Calculated properties

Sr2MgHfS5 [Cmc21]
functional: DFT (r2SCAN)
bulk modulus divided by modulus of rigidity: 1.59
speed of sound (longitudinal): 4.23 km s⁻¹
transverse acoustic velocity: 2.48 km s⁻¹
Debye velocity: 2.75 km s⁻¹
θ_D: 285 K
κ_L,min: 0.62 W/m-K

Fe2Ti3W(PO4)6 [P1, triclinic]
functional: r²SCAN+U
bulk modulus divided by modulus of rigidity: 2.95
speed of sound (longitudinal): 7.20 km s⁻¹
transverse acoustic velocity: 3.48 km s⁻¹
Debye velocity: 3.91 km s⁻¹
θ_D: 502 K
κ_L,min: 1.5 W/m-K